Calculated properties

HfSnZnN in Cmcm by r2SCAN+rVV10 -> unit-cell volume 291.9 Å³, number of atoms in the cell 16
SnSi3Se8 in Pmmm by PBEsol -> conventional cell volume 271.5 Å³, number of formula units Z 1
Y2CoGa8 in P4/mmm by r2SCAN -> cell volume 195.0 Å³, number of atoms in the cell 11
Zr3InN in Pmmm by mBEEF -> unit cell volume (5 atoms) 92.56 Å³